1. VLa2AsO8 (space group I-4m2): GGA-PBEsol ΔH_f -2.79 eV/atom
2. Pb (111)/rock salt-structured ScN (001) interface: r²SCAN+rVV10 with HSE06 band edges n-type Schottky barrier height -0.15 eV
3. Ga2In2Ag7 (space group C2/m): r²SCAN occupation n_4d per Ag atom 9.8, centroid of the occupied Ag 4d PDOS (E_F = 0) -5.01 eV, occupation n_5s per In atom 1.3, centroid of the occupied In 5s PDOS (E_F = 0) -5.29 eV, occupation n_5p per In atom 2.1, centroid of the occupied In 5p PDOS (E_F = 0) -3.46 eV
4. NbTiY2Ge2 (space group P-4m2), keeping the Sc2TiNbGe2 lattice: WC density of states N(E) averaged over approximately E_F ± 0.2 eV 0.930 states/eV per atom, largest local magnetic moment (spin contribution) 0.001 Bohr magnetons
5. NiAs-type CuSn (space group P6_3/mmc): r²SCAN unit-cell edge length a 4.143 Å, unit cell dimension c 5.004 Å, mass per unit volume 8.135 g cm⁻³, average nearest-neighbor distance ⟨d_NN⟩ 2.601 Å; vs experiment: a = 4.198, c = 5.096 Å (NiAs type)
6. BaRhCuZn (space group R3m): r²SCAN maximum phonon energy 30 meV
7. Mg4Se3S (space group Pmn2_1), holes: r²SCAN with spin–orbit coupling 900 K Seebeck coefficient when doped to 1e+18 carriers per cubic centimeter 748 uV/K, 900 K Seebeck coefficient when doped to 1e+19 carriers per cubic centimeter 550 uV/K, 900 K Seebeck coefficient when doped to 1e+20 carriers per cubic centimeter 353 uV/K, 900 K Seebeck coefficient when doped to 1e+21 carriers per cubic centimeter 170 uV/K
8. P63/mmc Mg(10-11) on I41/amd ZrSiO4(110): r²SCAN+rVV10 (remark: this method failed a lab check: work of separation) interface separation energy 1.08 J/m²
9. C24H32CdN4O14S2 (space group P-1): r²SCAN+rVV10 elastic modulus c11 25.7 GPa, elastic modulus c12 21.0 GPa, elastic modulus c13 14.7 GPa, elastic modulus c22 52.7 GPa, elastic modulus c23 23.1 GPa, elastic modulus c33 22.1 GPa
10. NaB6C6N12H30I (space group R-3): r²SCAN+rVV10 occupation n_2p per B atom 2.3, mean energy of the filled boron 2p states measured from the valence band edge -3.28 eV, occupation n_2p per C atom 2.5, mean energy of the filled carbon 2p states measured from the valence band edge -4.13 eV, occupation n_2p per N atom 3.9, mean energy of the filled nitrogen 2p states measured from the valence band edge -5.15 eV
11. plutonium ditelluride (PuTe2) (space group P4/nmm): r²SCAN+rVV10 atomic volume 29.7 A^3/atom
12. BaBePO4F (space group Cc): G0W0 from r²SCAN, before the exciton one-shot GW bandgap before subtracting the exciton binding energy 9.67 eV
13. CaCsP3O9 (space group Pnma), temp. 300 K: r²SCAN frequency ω at which the normalized cumulative κ_L reaches 90% 345 cm-1
14. Zn4Si (space group Im-3m): GGA-PBEsol atomic volume 17.4 A^3/atom
15. B3 beryllium selenide: LDA atomic volume 16.5 A^3/atom
16. Tl2AsOF5 (space group I4mm): r²SCAN+rVV10 calculated band gap E_g 3.66 eV
17. TiAl2I2Br6 (space group C2/m): HSE calculated band gap E_g 2.98 eV
18. NbTi3Ge2C2 (space group P3m1): r²SCAN DOS(E_F) 0.46 per eV per atom
19. Nb5Pt (space group Cmmm): r²SCAN elastic modulus c11 280 GPa, elastic modulus c12 160 GPa, elastic modulus c13 153 GPa, elastic modulus c22 301 GPa, elastic modulus c23 149 GPa, elastic modulus c33 288 GPa
20. Pd3NiLa2Sb4 (space group P-4m2): r²SCAN occupation n_4d per Pd atom 9.3, centroid of the occupied Pd 4d PDOS (E_F = 0) -3.67 eV, occupation n_5s per Sb atom 1.6, centroid of the occupied Sb 5s PDOS (E_F = 0) -9.91 eV, occupation n_5p per Sb atom 3.5, centroid of the occupied Sb 5p PDOS (E_F = 0) -3.62 eV
21. CuSr2O2I2 (space group I4/mmm): r²SCAN+U+rVV10 principal component of the electric field gradient at the iodine site 6.94 ×10²¹ V/m², electric field gradient asymmetry η at the iodine nucleus 0.00, magnitude of C_Q(I) 115 MHz, maximum iodine nuclear quadrupole resonance (NQR) frequency 34.6 MHz
22. ZnLi2Ge (space group F-43m): r²SCAN B_0 56 GPa
23. NbAg2KSe4 (space group Ama2): r²SCAN+rVV10 magnitude of C_Q(Nb) 13.2 MHz, maximum niobium nuclear quadrupole resonance (NQR) frequency 2.20 MHz
24. TaFe2Pd (space group P4/mmm): r²SCAN with spin–orbit coupling Ta orbital magnetic moment (spin quantization axis along c) -0.053 Bohr magnetons, Pd orbital magnetic moment (spin quantization axis along c) 0.014 Bohr magnetons, orbital moment μ_L of Ta for spins parallel to the a axis -0.051 Bohr magnetons, orbital moment μ_L of Fe for spins parallel to the a axis 0.049 Bohr magnetons